{"compound": "SrCa2GaO (strontium calcium gallium oxide)", "space_group": "#123", "method": "r²SCAN", "strontium 4d density of states at the Fermi energy per eV per strontium atom": 0.74, "calcium 3d density of states at the Fermi energy per eV per calcium atom": 0.31, "gallium 4s density of states at the Fermi energy per eV per gallium atom": 0.013, "gallium 4p density of states at the Fermi energy per eV per gallium atom": 1.34, "oxygen 2p density of states at the Fermi energy per eV per oxygen atom": 0.008}
{"compound": "AgPtSb (silver platinum antimonide)", "space_group": "#216", "method": "HSE06", "E_form [eV atom⁻¹]": -0.3}
{"compound": "AgCuAl2Se4 (silver copper aluminum selenide)", "space_group": "#121", "method": "r²SCAN", "energy above hull (E_hull) [meV atom⁻¹]": 34, "cohesive energy of the solid [eV atom⁻¹]": 3.72, "mass density [g/cm3]": 4.88}
{"compound": "Sr2CrO5 (strontium chromium oxide)", "space_group": "#12", "method": "r²SCAN", "remark": "has imaginary modes", "high-frequency dielectric constant ε∞": 3.77, "index of refraction": 1.94, "linear birefringence": 0.082, "R (below Eg)": 0.102, "electronic contribution to the polarizability [Å³ per formula unit]": 14.8, "ωLO,max [cm⁻¹]": 993}
{"compound": "Cu2NiP4PtSr4", "space_group": "#44", "system": "+1% equibiaxial strain in (001)", "method": "r²SCAN", "d_max from P to its first coordination shell [Å]": 2.433, "strain perpendicular to the (001) plane [%]": -0.553}
{"compound": "Ge5SnTe6", "space_group": "#6", "system": "neutral Te self-interstitial (Te_i), calculated in a cell of 24 atoms", "method": "LDA", "calculated E_gap (HOMO-LUMO) [eV]": 0.000}
{"compound": "Ba2LaO6Sb", "space_group": "#148", "method": "r²SCAN", "remark": "without LO-TO splitting", "highest-frequency Γ mode without LO–TO splitting [cm⁻¹]": 721}
{"compound": "C8H18S2Te", "space_group": "#15", "method": "r2SCAN+rVV10", "volume per atom [Å3/atom]": 10}